Calculated properties

With r²SCAN+rVV10 shifted to the HSE06 gap, we obtain for tetragonal Rb5AgPoO2 (space group P4/mmm) a calculated energy difference ΔE (absorption onset minus band gap) of 0.61 eV, an optical absorption edge at 10 μm⁻¹ (direct transitions only) of 3.41 eV, an α_direct at λ = 589 nm of 0.00 per μm and a photovoltaic efficiency limit of a 0.5 μm film from direct optical transitions of 6.0 %.

With DFT-HSE06, we obtain for triclinic Zn15Hf16RuO48 (space group P1) an average volume per atom of 11.7 Å³ per atom.

Calculations on PbSnBr4 (space group P2/m) with r²SCAN+rVV10 yield an effective mass of electrons of 0.43 m_e.

Calculations on tetragonal CsRb2VSe4 (space group I-42m) with r²SCAN+rVV10 yield a Vzz(Cs) of -13.0 ×10²¹ V/m², an EFG asymmetry parameter η at the Cs site of 0.00, an unsigned quadrupole coupling constant (QCC) of Cs of 1.08 MHz, a highest ν_NQR(Cs) of 0.230 MHz, a Vzz(Rb) of -7.39 ×10²¹ V/m² and an EFG asymmetry parameter η at the Rb site of 0.18.

Calculations on rhombohedral Mn2CrTi3(PO4)6 (space group R3) with r²SCAN+U yield a Pugh's ratio B/G of 2.17, a longitudinal sound velocity of 8.25 km/s, a shear wave velocity of 4.41 km/s, a mean acoustic wave velocity of 4.92 km/s, a Debye temperature of 634 K and a κ_min of 1.8 W/(m K).

Calculations on Al on Zn's site in Zn5Se4S (space group R3m) (site 3a at 0 0 0.2) with r²SCAN with HSE06 band edges yield a (0/+) donor level above the valence band of 2.43 eV and a (0/+) donor level below the conduction band of 0.02 eV.

With r²SCAN+U, we obtain for rhombohedral CaNiPt3O8 (space group R-3m) (600 K) an intragranular κ_lat along the a axis (grain size 100 nm) of 8.9 W/(m K), a lattice contribution to the thermal conductivity along b within one grain of size 100 nm of 8.9 W/(m K) and a κL along c in a single 100 nm grain of 1.4 W/(m K).

With DFT-r2SCAN, we obtain for tetragonal Sr2ZrPd3Sb4 (space group P-4m2) a free-carrier plasma frequency of 3.01 eV, an rms band velocity at the Fermi level of 4.04 ×10⁵ m/s, a product of resistivity and mean free path of 30.2 ×10⁻¹⁶ Ω m², a minimum plasma energy ħω_p of 0.92 eV, a Drude plasma energy (maximum over directions) of 3.63 eV and a product of resistivity and electron mean free path along the most favourable axis of 21.8 ×10⁻¹⁶ Ω m².

Calculations on monoclinic TlFe3(CO3)4 (space group C2) with r²SCAN+U yield an average volume per atom of 11.1 Å³ per atom.

Calculations on a (210) slab of cubic barium zirconate (half a layer of BaO termination above ZrO2, from the bulk band edges) with DFT-HSE06 yield a surface ionization potential of 5.39 eV.

With r²SCAN with HSE06 band edges, we obtain for interstitial O in cubic BaSnO3 (space group Pm-3m) (in the growth that favours it most) a charge-state +2 formation energy (EF at the VB maximum) of 2.92 eV, a charge-state +1 formation energy (EF at the VB maximum) of 2.33 eV and a charge-state 0 formation energy (EF at the VB maximum) of 3.05 eV.

With r²SCAN+rVV10, we obtain for triclinic C11H9FN2O3 (space group P-1) an E_form of -0.30 eV/atom.